Computed values

Compound; Symmetry; Case; Functional; Remark; Result
PbSiCl6; Fm-3m; -; HSEsol+SOC; doubtful; hole effective mass mh* harmonically averaged over directions 1.609 m_0
Mn3NiIr12; P4/mmm; -; r2SCAN; -; "mean Bader effective charge QB of Mn 1.03 e; mean Bader effective charge QB of Ni 0.43 e; mean Bader effective charge QB of Ir -0.29 e"
D019 MoCo₃; -; -; r2SCAN; -; "L* 85; colour parameter a* 0.00; b* value -2; CIELAB chroma C* 2"
Ba2SrHf3O9; Cmmm; -; SCAN; doubtful: it includes the strain energy of another functional's geometry; formation enthalpy -3.76 eV/atom
YMn2GeN; Cmcm; -; r2SCAN; -; formation enthalpy -0.86 eV/atom
monoclinic CsTi₃O(PO₄)(P₂O₇)₂; No. 8; -; r2SCAN; signs depend on the cell's orientation; "piezoelectric tensor component e11 -0.11 C/m²; piezoelectric tensor component e12 0.06 C/m²; piezoelectric tensor component e13 -0.03 C/m²; piezoelectric tensor component e15 -0.06 C/m²; piezoelectric tensor component e24 -0.28 C/m²; piezoelectric tensor component e26 -0.01 C/m²"
orthorhombic MoPt; No. 51; ε_biax = -2.4% in the (010) plane; LDA; -; frequency of the lowest Γ-point optical mode (negative values denote imaginary frequencies) 97.44 cm⁻¹
cubic HfZrMo₄; No. 216; same cell size and shape as HfZrCo₄; HSE06; -; calculated VBM–CBM gap 0.00 eV
Ca5Al2As6; Pbam; -; HSE06; -; calculated VBM–CBM gap 0.95 eV
Cu2MgTiS4; I-42m; interstitial H; HSE06; -; "ε(+1/0) − Ev 1.13 eV; Ec − ε(+1/0) 0.81 eV; ε(0/-1) − Ev 1.43 eV; Ec − ε(0/-1) 0.52 eV"
(110)-oriented cubic FrTlCl₃ surface; No. 225; thickness t = 11.7 Å; PBEsol; -; surface electron affinity (EA) 5.17 eV
K6H2ClF3; C2/m; -; r2SCAN; -; "principal EFG component Vzz at the H site 0.019 ×10²¹ V/m²; asymmetry parameter of the electric field gradient at H 0.66; absolute value of eQV_zz/h at the hydrogen nucleus 0.0013 MHz; highest ν_NQR(H) 0.0012 MHz; principal EFG component Vzz at the Cl site 0.95 ×10²¹ V/m²; asymmetry parameter of the electric field gradient at Cl 0.93"
tetragonal VZnAl₂; No. 119; -; optPBE-vdW; -; frequency of the lowest Γ-point optical mode (negative values denote imaginary frequencies) 161.6 cm⁻¹
cubic Rb₂NaAlCl₆; No. 225; -; r²SCAN+rVV10 shifted to the HSE06 gap; -; "photon energy at which the direct absorption coefficient reaches 10 μm⁻¹ 7.48 eV; direct contribution to the absorption coefficient at 589 nm 0.00 per μm; ideal PCE at 0.5 μm absorber thickness (direct transitions only) 0.0 %"
(010)-oriented triclinic Ti₂Ta₄Nb surface; No. 2; thickness t = 6.1 Å; PET-MAD-S 1.6 (machine-learned potential); -; E_surf 2.64 J/m²
trigonal NpPtPH; No. 156; -; r2SCAN; -; "interband contribution to ε2 at 0.5 eV 21; interband contribution to ε2 at 0.75 eV 20; interband contribution to ε2 at 1 eV 15; interband contribution to ε2 at 1.25 eV 12; interband contribution to ε2 at 1.5 eV 11; interband contribution to ε2 at 2 eV 11"